DFT results

r2SCAN+rVV10 shifted to the HSE06 gap gives BaTh2S5 [No. 14] a static index of refraction (electronic only) of 2.58, an electronic part of the relative permittivity (ε<sub>el</sub>) of 6.66, a refractive index n (λ = 589 nm) of 2.74, a long-wavelength birefringence of 0.019, a 589 nm birefringence of 0.033 and a threshold energy for direct absorption of 1 per micrometer of 3.19 eV.
r2SCAN+rVV10 gives CaInSnBi [No. 47] a Ca 3d PDOS at E<sub>F</sub> (states/eV/Ca atom) of 0.28, an In 5s PDOS at E<sub>F</sub> (states/eV/In atom) of 0.16, an In 5p PDOS at E<sub>F</sub> (states/eV/In atom) of 0.30, a Sn 5s PDOS at E<sub>F</sub> (states/eV/Sn atom) of 0.059, a Sn 5p PDOS at E<sub>F</sub> (states/eV/Sn atom) of 0.51 and a Bi 6s PDOS at E<sub>F</sub> (states/eV/Bi atom) of 0.045.
r²SCAN gives Cu<sub>2</sub>Sn [No. 129] a Cu 3d PDOS at E<sub>F</sub> (states/eV/Cu atom) of 0.098, a Sn 5s PDOS at E<sub>F</sub> (states/eV/Sn atom) of 0.071 and a Sn 5p PDOS at E<sub>F</sub> (states/eV/Sn atom) of 0.49.
r²SCAN predicts that Zr<sub>3</sub>SnP [No. 63] has a density of states at the Fermi level of 0.60 per eV per atom.
HSE06 gives C<sub>7</sub>H<sub>13</sub>InO<sub>2</sub> [No. 2] a computed minimum direct band gap of 4.03 eV and a computed fundamental gap including spin–orbit effects of 3.90 eV.
r2SCAN+U predicts that Sr2La3CoFe4O15 [R3m] has a density of states at the Fermi level of 0.042 per eV per atom.
r2SCAN with HSE06 band edges predicts that a Cu<sub>Mg</sub> center in alpha-magnesium sulphate has a zero-phonon line (ZPL) for hole capture at q = -1 of 3.95 eV, a relaxation energy for hole capture in charge state -1 of 1.05 eV, a mean phonon energy E<sub>ph</sub> for capture of a hole by the -1 charge state of 91 meV, a HR factor S, lower limit (h⁺ capture, charge state -1) of 11.5, a classical NMP hole-capture barrier (initial charge state -1) of 2.01 eV and an E<sub>em</sub> (radiative h⁺ capture, initial charge -1) of 2.90 eV.
r2SCAN+rVV10 gives BaCaCdSb<sub>2</sub> [No. 36] a number of 5p electrons per antimony atom in filled states of 4.8 and an occupied Sb 5p band center relative to the valence band maximum of -1.88 eV.
r²SCAN predicts that IrTe2 [Pa-3] has a volume-normalized absorption cross section of a small nanosphere in water (400–700 nm) of 7.3 μm²/μm³ and a volume-normalized absorption cross section of a small nanosphere in water (700–1350 nm) of 9.2 μm²/μm³.
r²SCAN gives NaCaBN<sub>2</sub> [No. 119] a computed energy band gap of 2.1 eV.
r2SCAN+rVV10 gives a (001)-oriented surface of Cs<sub>2</sub>TlAs<sub>7</sub> [No. 19] (remark: perhaps lowered by a distortion) a γ<sub>surf</sub> of 0.3 J/m^2.
r²SCAN gives SmB2C2 [P4/mbm] a real part of the dielectric constant at a wavelength of 633 nm of 0.05 and an absorptive part ε<sub>2</sub> of the complex permittivity for 633 nm light of 5.6.
r²SCAN predicts that Zr<sub>5</sub>Bi [No. 189] has a number of 4d electrons per zirconium atom in filled states of 3.1, a band center ε_4d − E<sub>F</sub> of occupied Zr states of -1.50 eV, a number of 6s electrons per bismuth atom in filled states of 1.6, a band center ε_6s − E<sub>F</sub> of occupied Bi states of -11.89 eV, a number of 6p electrons per bismuth atom in filled states of 3.5 and a band center ε_6p − E<sub>F</sub> of occupied Bi states of -3.83 eV.
r2SCAN+rVV10 gives Ag<sub>4</sub>TiSe<sub>4</sub> [No. 121] a computed minimum direct band gap of 1.64 eV.
r2SCAN shifted to the HSE06 gap gives aramayoite (Ag<sub>3</sub>BiSb<sub>2</sub>S<sub>6</sub>) a computed absorption edge offset above E<sub>g</sub> of 0.18 eV, a threshold energy for direct absorption of 10 per micrometer of 2.57 eV, a direct optical absorption coefficient α at λ = 589 nm of 0.98 per μm and a maximum theoretical PV efficiency for a 0.5-micrometer-thick absorber (direct absorption only) of 19.1 %.
HSE06 gives C26H18Cl6FeN10S2 [P-1] a computed energy band gap of 2.6 eV.
r2SCAN with spin–orbit coupling gives Ca3Ga2P4 [C2/c] a thermopower of the undoped material at 900 K assuming DOS-proportional scattering of 699 μV K⁻¹.
r2SCAN with HSE06 band edges predicts that largely disordered Sr on amorphous HfO2 with 2 O/nm² between them (remark: a learned potential made the glass; doubtful) has a p-type SBH of 4.674 eV.
r²SCAN gives Ba<sub>2</sub>PtAuIn<sub>4</sub> [No. 38] an unscreened Drude plasma frequency ħω_p of 3.84 eV, a lowest bare plasma energy over all polarisations of 3.22 eV, an energy of the lowest-lying plasmon of 9.99 eV, a LSPR quality factor −ε′/ε″ (λ = 633 nm) of 0.06, a fraction of incident sunlight absorbed by an opaque specimen of 43 % and a visible transmittance T<sub>vis</sub> at a film thickness of 10 nm of 27 %.
r²SCAN predicts that Ba2AgGa4Sn3 [P-4m2] has a plasma energy of 3.56 eV, a root-mean-square Fermi velocity of 5.36 ×10⁵ m/s, a ρλ of 25.1 ×10⁻¹⁶ Ω m², a minimum unscreened plasma frequency of 1.59 eV, a plasma frequency along the direction where it is highest of 4.21 eV and a ρλ along the most favorable axis of 19.1 ×10⁻¹⁶ Ω m².
r2SCAN shifted to the HSE06 gap gives KPuSn2F8 [P-1] a n(589 nm, E nearly ⊥ ac) of 1.59, a n (λ = 589 nm, E at 3° to a) of 1.61 and a n at 589 nm along the indicatrix axis 5° from the crystallographic c axis of 1.64.
rVV10 gives KSeS7 [Cm] a mass per unit volume of 2.319 g/cm^3, a ⟨d<sub>NN</sub>⟩ of 2.100 Å, an a of 9.727 Å, a lattice parameter b of 9.529 Å, a unit cell dimension c of 5.296 Å and a lattice angle β of the conventional cell of 92.19 degrees.
r²SCAN predicts that HfTi<sub>2</sub>TaN<sub>4</sub> [No. 10] has a spectral width of the hyperbolic regime of 0.00 eV and an absorptive part ε<sub>2</sub> of the interband dielectric function averaged from 800 to 2500 nm of 14.
r²SCAN predicts that Ti<sub>2</sub>FeIr<sub>2</sub>CuIn<sub>2</sub> [No. 115] has a Néel temperature of 664 K, a mean-field ordering temperature of 857 K and a bandwidth of spin-wave excitations of 363 meV.
r²SCAN gives barium dititanate [No. 12] (remark: has imaginary modes) a most imaginary phonon frequency of -239 cm^-1, a maximum phonon wavenumber of 894 cm^-1 and a highest Γ-point LO phonon wavenumber of 889 cm^-1.
r²SCAN predicts that Ca<sub>2</sub>PtAl<sub>3</sub> [No. 194] has an interband imaginary permittivity ε″ at 0.5 eV of 19, an interband imaginary permittivity ε″ at 0.75 eV of 19, an interband imaginary permittivity ε″ at 1 eV of 26, an interband imaginary permittivity ε″ at 1.25 eV of 27, an interband imaginary permittivity ε″ at 1.5 eV of 27 and an interband imaginary permittivity ε″ at 2 eV of 20.
r²SCAN gives Fe<sub>4</sub>CoBe<sub>2</sub>Si [No. 140] a self-consistent r2SCAN anisotropy field of 0.3 T, a dimensionless magnetic hardness calculated self-consistently with r²SCAN of 0.32, an upper bound on (BH)_max from self-consistent r2SCAN of 313 kJ/m³ and a magnetisation μ_0M computed with the r²SCAN functional of 1.57 T.
r2SCAN+rVV10 gives TlNbSe3 [P21/c] a modulus of rigidity (G) of 18 GPa and an E-modulus of 46 GPa.
r2SCAN+rVV10 predicts that C13H13AgN6O4 [P-1, No. 2] has a number of 4d electrons per silver atom in filled states of 9.9, an occupied Ag 4d band center relative to the valence band maximum of -2.16 eV, a number of 2p electrons per carbon atom in filled states of 2.6, an occupied C 2p band center relative to the valence band maximum of -5.47 eV, a number of 2p electrons per oxygen atom in filled states of 4.4 and an occupied O 2p band center relative to the valence band maximum of -4.06 eV.
r2SCANh predicts that ordered Sr<sub>0.5</sub>Ca<sub>0.5</sub>TaNbO<sub>6</sub> [No. 4] has an electronic part of the relative permittivity (ε<sub>el</sub>) of 4.48, a lowest optical phonon frequency at Γ of -12 cm^-1 and a frequency of the highest optical mode at the Γ point (LO–TO splitting included) of 910 cm^-1.
r²SCAN gives Hf<sub>2</sub>ZrNi<sub>2</sub>Pd<sub>2</sub>Sb<sub>4</sub> [No. 6] a mean Bader effective charge Q<sub>B</sub> of Hf of 1.59 e, a mean Bader effective charge Q<sub>B</sub> of Zr of 1.52 e, a mean Bader effective charge Q<sub>B</sub> of Ni of -0.45 e, a mean Bader effective charge Q<sub>B</sub> of Pd of -0.70 e and a mean Bader effective charge Q<sub>B</sub> of Sb of -0.60 e.
r²SCAN predicts that MgMnS2 [R3m] has a Weiss constant θ of -527 K.